{"formula": "cubic ordered Ga₀.₂₅Al₀.₇₅N", "sg": "P4̄3m, no. 215", "case": "V_Ga", "xc": "r2SCAN with HSE06 band edges", "unpaired electrons (charge -2)": 1, "unpaired electrons (charge -3)": 0.00}